Calculated properties

At the r2SCAN+rVV10 level, rhombohedral As4 Bi4 Te3 (R3̄m) shows a cell volume V (hexagonal axes) of 972.5 Å³ and a number of formula units Z of 3.
According to PET-MAD-S 1.6 (machine-learned potential), TaV2NbSi4 (Pmmm) has a unit-cell volume of 114.5 Å³ and a number of formula units Z of 1.
According to MACE-MPA-0 (machine-learned potential), rhombohedral Li1 O2 V1 (R3m) (remark: doubtful: it relaxed to a cell whose proportions differ from the given one's by over 8%) has a unit cell volume (hexagonal axes, Z = 3) of 119.3 Å³.
At the DFT-PBEsol level, double perovskite La₂MnNiO₆ (P2₁/c) shows a volume of the unit cell of 225.9 Å³ and a number of atoms in the cell of 20.
According to B3LYP, monoclinic Bi3 Fe1 Mo2 O12 (C2/c) has a cell volume of 1043 Å³ and a number of atoms in the cell of 72.
According to r2SCAN+rVV10, monoclinic As1 Sb1 Te3 (P2₁/m) has a volume of the unit cell of 311.4 Å³ and a number of formula units Z of 2.
According to DFT-r2SCAN, KMgH3 (Pm-3m) has a conventional cell volume of 63.60 Å³, a number of formula units Z of 1 and a volume per atom of 12.72 Å³.
According to DFT-HSE06, cubic Ag1 Sb1 Sr2 (Fm3̄m) has a unit cell volume of 507.6 Å³ and a number of formula units Z of 4.
According to DFT-r2SCAN, tetragonal Ge2 W5 (I4/mmm) has a unit cell volume of 216.6 Å³ and a number of atoms in the cell of 14.
According to DFT (LDA), cubic Cd1 Pd1 Y1 (F4̄3m) has a volume of the unit cell of 271.7 Å³ and a number of formula units Z of 4.
At the PET-OMAD-S (machine-learned potential) level, monoclinic Mo1 Si8 Ti3 (P2/m) shows a unit cell volume of 164.7 Å³ and a number of formula units Z of 1.
At the r2SCAN+rVV10 level, rhombohedral Cu3 Hf1 I1 Te3 (R3m) shows a conventional cell volume (hexagonal axes) of 647.8 Å³ and a number of formula units Z of 3.
According to DFT-PBEsol, orthorhombic Al1 As2 Ga1 (Pmn2₁) has a cell volume of 183.9 Å³, a number of formula units Z of 2 and a volume per atom of 22.99 Å³.
According to DFT-r2SCAN, tetragonal Al1 Y6 Zn1 (I4/mmm) has a cell volume V (16 atoms) of 457.4 Å³.
According to PBE+U, monoclinic As2 Hg1 Ni1 O7 (C2/c) has a volume of the conventional unit cell of 662.6 Å³ and a number of atoms in the cell of 44.
According to DFT-PBEsol, tetragonal Ag6 Sn2 Sr1 (P4/mmm) has a volume of the conventional unit cell (9 atoms) of 191.4 Å³ and a volume per atom of 21.27 Å³.